Compound; Symmetry; Theory; Pugh's ductility index (B/G); vl [km s⁻¹]; S-wave velocity VS [km s⁻¹]; Average sound speed v_avg [km s⁻¹]; θD [K]; κ_min [W m⁻¹ K⁻¹]
CuMnP₂S₆; C2; r²SCAN+rVV10; 1.83; 4.25; 2.39; 2.66; 293; 0.69